Calculated properties

- Bi2NiZrO6 in P21/c: r²SCAN+U per-atom electron population of the occupied Zr(4d) states 1.8, normalized first moment of the occupied Zr 4d projected density of states about the VBM -3.71 eV, per-atom electron population of the occupied O(2p) states 5.0, normalized first moment of the occupied O 2p projected density of states about the VBM -2.75 eV
- CsCrUO6(OH)·H2O in P2_1/c: r2SCAN per-atom electron population of the occupied U(5f) states 2.6, normalized first moment of the occupied U 5f projected density of states about the VBM -1.58 eV, per-atom electron population of the occupied O(2p) states 4.7, normalized first moment of the occupied O 2p projected density of states about the VBM -2.15 eV, per-atom electron population of the occupied H(1s) states 0.3, normalized first moment of the occupied H 1s projected density of states about the VBM -5.69 eV
- SnCaSr2N in P4/mmm: r²SCAN+rVV10 per-atom electron population of the occupied Sn(5s) states 1.7, band center ε_5s − EF of occupied Sn states -6.29 eV, per-atom electron population of the occupied Sn(5p) states 4.0, band center ε_5p − EF of occupied Sn states -0.72 eV, per-atom electron population of the occupied N(2p) states 4.8, band center ε_2p − EF of occupied N states -0.99 eV
- NpCoKS3 in P2_1/m: r2SCAN per-atom electron population of the occupied K(3p) states 6.0, band center ε_3p − EF of occupied K states -14.42 eV, per-atom electron population of the occupied Co(3d) states 7.6, band center ε_3d − EF of occupied Co states -2.51 eV, per-atom electron population of the occupied Np(6d) states 2.2, per-atom electron population of the occupied Np(5f) states 4.0
- Sn3GaPt4La2 in P-4m2: r2SCAN per-atom electron population of the occupied Sn(5p) states 2.7, band center ε_5p − EF of occupied Sn states -3.41 eV
- IrRh4 in I4/m: r2SCAN per-atom electron population of the occupied Rh(4d) states 8.1, band center ε_4d − EF of occupied Rh states -3.21 eV, per-atom electron population of the occupied Ir(5d) states 7.8, band center ε_5d − EF of occupied Ir states -3.67 eV
- WSeS in P-3m1: r²SCAN+rVV10 per-atom electron population of the occupied W(5d) states 4.9, normalized first moment of the occupied W 5d projected density of states about the VBM -3.69 eV, per-atom electron population of the occupied Se(4p) states 4.2, normalized first moment of the occupied Se 4p projected density of states about the VBM -4.08 eV, per-atom electron population of the occupied S(3p) states 4.3, normalized first moment of the occupied S 3p projected density of states about the VBM -4.18 eV
- Pb3RbCl7 in C2/m: r²SCAN+rVV10 per-atom electron population of the occupied Rb(4p) states 6.0, normalized first moment of the occupied Rb 4p projected density of states about the VBM -9.28 eV, per-atom electron population of the occupied Pb(6s) states 2.0, normalized first moment of the occupied Pb 6s projected density of states about the VBM -5.93 eV, per-atom electron population of the occupied Pb(6p) states 1.2, per-atom electron population of the occupied Cl(3p) states 5.5